DFT results

| formula | symmetry | system | theory | remark | result |
|---|---|---|---|---|---|
| Sr2ScAs2 | Ibam | - | HSE06 | - | calculated energy band gap 0.05 eV |
| amorphous Al2O3 | - | Os on Al's site, mean over sites | HSE06 | this method missed its lab check; a learned potential made the glass | E_vert(+3→+2) referenced to the valence band maximum 1.63 eV; vertical transition level (+3 → +2), depth below the conduction band minimum 3.83 eV; E_vert(+2→+1) referenced to the valence band maximum 2.96 eV; vertical transition level (+2 → +1), depth below the conduction band minimum 2.50 eV; E_vert(+1→+2) referenced to the valence band maximum 0.43 eV; vertical transition level (+1 → +2), depth below the conduction band minimum 5.03 eV |
| Ba2TiSnO6 | Fm-3m | - | r2SCAN | - | minimum optical phonon frequency ω_min at the Γ point (imaginary modes negative) 126.6 cm-1 |
| CaPtIn4 | Cmcm | - | r2SCAN | - | shear modulus of elasticity 29.7 GPa; modulus of elasticity 77.5 GPa; lateral contraction ratio ν 0.31; theoretical density 8.14 g/cm^3; incompressibility K 66.5 GPa; elastic anisotropy index Aᵁ 0.81 |
| KIO3 | R3c | - | r2SCAN | - | total magnetic moment per atom 0.00 μB/atom |
| SrC2 | Immm | - | r2SCAN shifted to the HSE06 gap | - | long-wavelength index of refraction 1.87; optical dielectric constant 3.49; real refractive index (589 nm) 1.92; long-wavelength birefringence 0.286; birefringence (λ = 589 nm) 0.323; constringence 25 |
| Co9ZnGa2 | P4/mmm | at 12 GPa | PBEsol | - | total magnetic moment per atom 1.01 μB/atom |
| CaZnAsCl | R-3m | - | r2SCAN+rVV10 | - | calculated smallest direct gap 1.33 eV |
| Y5Cu4Zn | P4/mmm | - | r2SCAN | - | interband imaginary permittivity ε″ at 0.5 eV 58; interband imaginary permittivity ε″ at 0.75 eV 54; interband imaginary permittivity ε″ at 1 eV 30; interband imaginary permittivity ε″ at 1.25 eV 16; interband imaginary permittivity ε″ at 1.5 eV 9.0; interband imaginary permittivity ε″ at 2 eV 7.8 |
| MnFePtNi | Pmmm | - | PBEsol | - | max. atomic spin moment m_s 2.778 μ_B |
| YCuSb2 | P4/nmm | - | r2SCAN | - | ħω_p,a 6.0 eV; plasma energy along the c axis 2.2 eV |
| MgSn3 | Pm-3m | - | r2SCAN | - | principal component of the electric field gradient at the magnesium site 0.00 ×10²¹ V/m²; principal component of the electric field gradient at the tin site 5.44 ×10²¹ V/m²; tin electric field gradient (EFG) asymmetry parameter 0.00 |
| TlAlO2 | Fd-3m | - | r2SCAN | - | Pugh's ductility index (B/G) 2.84; longitudinal wave velocity 4.78 km s⁻¹; transverse acoustic velocity 2.34 km s⁻¹; mean acoustic wave velocity 2.63 km s⁻¹; θ_D 311 K; minimum lattice thermal conductivity κ_min 0.83 W/m·K |
| Fe2NiSi | P4/mmm | - | r2SCAN | - | calculated energy band gap 0.00 eV |
| 1L-InSe in contact with Au(111) | - | - | r2SCAN+rVV10 with HSE06 band edges | this method failed a lab check: a barrier's change between two contacts, against spectra | n-type SBH 0.448 eV; p-type SBH 1.96 eV |
| hexagonal La2O3 | P-3m1 | (01-11) surface | r2SCAN | on (01−11), O next to La, H to La and O | r2SCAN E_act for H2O_ads dissociation 0.04 eV |
| Ge0.629Pb0.371Te | R3m | random substitutional alloy | HSE06 | - | calculated energy band gap 1.03 eV |
| VMn3Ge2C2 | P3m1 | - | PBEsol | - | volume per atom 10.9 Å³ per atom |
| AsOF3 | P1 | - | r2SCAN+rVV10 | - | enthalpy of formation -2.00 eV/atom |
| TaMoCo6 | P-6m2 | - | r2SCAN | - | maximum sphere-projected spin moment 1.26 μ_B |
| Y5CoGa2 | Pbam | - | r2SCAN | - | volume per atom 24.6 Å³ per atom |
| BaNb4O11 | P6_322 | - | r2SCAN | - | ν of the strongest IR band 41 cm-1; band strength A of the most intense IR absorption 5752 km/mol; ΣI_IR 37453 km/mol; largest ω_LO among the polar modes 854 cm-1 |
| RaZrN2 | P4/nmm | - | r2SCAN | - | ΔE_hull 0.0 meV/atom; cohesive energy 5.61 eV/atom; theoretical density 7.51 g/cm^3; formation energy with SOC -1.430 eV/atom |
| Sc4Hf3TiN8 | R-3m | - | HSE06 | - | calculated energy band gap 0.00 eV |